formula  space group  case  functional  result
InCuPtZr  No. 216  -  r²SCAN  unscreened Drude plasma energy 3.17 eV; lowest plasmon energy 13.72 eV; interband threshold energy E_ib 0.73 eV; fraction of incident sunlight absorbed by an opaque specimen 49 %; fraction of daylight transmitted by a 10-nm-thick film 30 %; interband ε_2 averaged over 800–2500 nm 20
UAgBa3S6  No. 167  (01-12) facet, a half layer of BaAg termination above S  r2SCAN+rVV10  depth of empty surface states below the conduction band minimum 0.11 eV; isotropic surface stress f (tensile positive) -0.1 N/m
Pt2IrSb6  No. 162  -  r²SCAN  Drude plasma frequency 3.06 eV; Fermi velocity v_F (rms) 5.06 ×10⁵ m/s; ρ_0 × λ 28.1 ×10⁻¹⁶ Ω m²; lowest free-carrier plasma energy 2.70 eV; maximum plasma energy ħω_p 3.68 eV; electrical resistivity times electron mean free path (ρ·λ) for transport along the best axis 19.9 ×10⁻¹⁶ Ω m²
Au13Ga2  P-1  -  r²SCAN  minimum gold–gallium bond distance d_min 2.57 Å; distance between nearest gold atoms 2.77 Å